Calculated properties

Calculations on Mo5Si3C (space group P63/mcm) with PET-MAD corrected by r2SCAN, by thermodynamic integration yield a melting temperature of 2044 K, a heat of fusion by a potential corrected by DFT of 292.5 kJ/mol and a relative volume change upon melting from a DFT-corrected interatomic potential of 6.9 %.